First-principles data

formula	symmetry	theory	result
BaRhSn$_{4}$	Pmma	r2SCAN meta-GGA	cell volume V (Z = 2) 336.8 Å³; volume per atom 28.07 Å³
K$_{2}$Se$_{4}$SiZn	I$\bar{4}$	GGA-PBE	volume of the conventional unit cell 466.6 Å³; number of atoms in the cell 16; volume per atom 29.16 Å³
Cd$_{4}$S$_{3}$SeTe$_{6}$Zn$_{6}$	Cm	GGA-PBEsol	unit cell volume 1079 Å³; number of atoms in the cell 40
Nb$_{2}$PdS$_{3}$Se$_{3}$	Cm	PBE+D3(BJ)	cell volume V 356.9 Å³; number of formula units Z 2
AsBa$_{2}$O$_{6}$V	P4/mmm	GGA-PBE	unit cell volume (Z = 1) 132.9 Å³
F$_{6}$KTa	Fm$\bar{3}$m	r2SCAN meta-GGA	volume of the conventional unit cell (Z = 4) 754.0 Å³
RuRh	P-3m1	PET-MAD-S 1.6 (machine-learned potential)	cell volume 54.52 Å³; number of formula units Z 2; volume per atom 13.63 Å³
LaNiSb3	Pbcm	r2SCAN meta-GGA	cell volume (Z = 8) 999.6 Å³
BiLuO$_{6}$Ra$_{2}$	Fm$\bar{3}$m	r2SCAN+rVV10	unit-cell volume 636.8 Å³; number of formula units Z 4; volume per atom 15.92 Å³
As$_{3}$B$_{2}$Ga$_{4}$Sb$_{3}$	P3m1	GGA-PBEsol	cell volume 268.4 Å³; number of atoms in the cell 12
C$_{3}$Ga$_{4}$	R$\bar{3}$m	PET-OMat-S (machine-learned potential)	conventional cell volume (hexagonal axes, 21 atoms) 266.7 Å³
LaO$_{6}$Ta$_{2}$	Fm$\bar{3}$m	r2SCAN meta-GGA	volume of the conventional unit cell (36 atoms) 498.2 Å³; volume per atom 13.84 Å³